DFT results

PdCu on 3C-SiC(001) was studied in r²SCAN, where its areal energy density of the interface equals 0.39 J/m^2.
Within r2SCAN+U, MnAu2F8 (space group P21/c) is found to have a magnitude of m_s(Mn) with SOC of 4.18 μB.